Simulation summary

At the AMSET (on r2SCAN's bands) level, Ge3O3N2 (space group Cmc21, No. 36) (wavelength: 248, thickness: 2000, diameter: 50, bias: 3, gap: HSE06, bands: semilocal) shows an electron drift mobility in the photodiode of 104.9 cm2/V·s and a hole drift mobility in the photodiode of 4.9 cm2/V·s.
At the AMSET (on r2SCAN's bands) level, Tl6PbBr8 (space group R-3, No. 148) shows an electron drift mobility in the photodiode of 1.7 cm2/V·s and a hole drift mobility in the photodiode of 1.7 cm2/V·s.
At the AMSET (on HSE06's bands) level, KIrS2 (space group R-3m, No. 166) (wavelength: 850, thickness: 1000, diameter: 20, bias: 1, gap: G0W0, bands: hse06) shows an electron drift mobility in the photodiode of 106.9 cm2/V·s and a hole drift mobility in the photodiode of 22.9 cm2/V·s.
At the AMSET (on r2SCAN's bands) level, spinel MgRh2O4 (space group Fd-3m) shows an electron drift mobility in the photodiode of 177.8 cm2/V·s and a hole drift mobility in the photodiode of 8.1 cm2/V·s.
At the AMSET (on r2SCAN's bands) level, γ-Y2Si2O7 (space group P21/c, No. 14) shows an electron drift mobility in the photodiode of 41.0 cm2/V·s and a hole drift mobility in the photodiode of 3.3 cm2/V·s.